First-principles data

crystal	space group	method	remark	E_f [eV per atom]
monoclinic ordered K0.5Na0.5TlCl2	P2/m	r²SCAN+rVV10	-	-1.68
Ba2YCu2CoO7	Pmmm	r²SCAN+U	-	-2.19
Co3RhAs4S4	R3	DFT-PBEsol	-	-0.59
trigonal CsPaAs2O8	P-3m1	DFT (r2SCAN)	-	-2.22
TiNb5Sn2	P-4m2	DFT (r2SCAN)	-	-0.24
TbInO3	P63cm	DFT (r2SCAN)	-	-2.87
monoclinic HfInSr2O6	P21/c	DFT (r2SCAN)	-	-2.82
orthorhombic Hg3Cs2S4	Ibam	r²SCAN, corrected for spin-orbit coupling	-	-0.74
hexagonal CdZr2N	P63/mmc	DFT (r2SCAN)	-	-1.07
rhombohedral Ti3Ni5O12	R3	r²SCAN+U	-	-2.08
monoclinic C14H20O2	P21/c	r²SCAN+rVV10	-	-0.18
Mg3Au2Al5	I4/mmm	DFT (r2SCAN)	-	-0.21
Zn4Ti5SnO16	Cm	r²SCANh	-	-2.62
monoclinic MnPtSe4	P2/m	DFT (r2SCAN)	not the ground state; doubtful: it includes the strain energy of another functional's geometry	-0.54
tetragonal LaLiSb	P4/nmm	optB88-vdW	-	-0.96
rhombohedral Zr3N4 (zirconium(IV) nitride)	R-3m	LAK	doubtful: it includes the strain energy of another functional's geometry	-1.72